Calculated properties

crystal, symmetry, functional, result
NbAg2, Immm, PET-OMat-S (machine-learned potential), average volume per atom 17.6 Å3/atom
Lu2Si2O7, P43212, r2SCAN meta-GGA, mean onsite force constant of the lutetium atoms 263 N/m; mean onsite force constant of the silicon atoms 712 N/m; mean onsite force constant of the oxygen atoms 308 N/m
C₁₆H₁₆CdN₆O₈, "P1̄, no. 2", r²SCAN+rVV10, E_above_hull 371 meV per atom; cohesive energy of the solid 4.78 eV atom⁻¹; crystal density 2.07 g cm⁻³
Mg4RhPd2, Cmmm, r2SCAN meta-GGA, occupation n_4d per Rh atom 9.0; Rh 4d-band center vs. E_F (occupied states) -1.80 eV; occupation n_4d per Pd atom 9.7; Pd 4d-band center vs. E_F (occupied states) -3.33 eV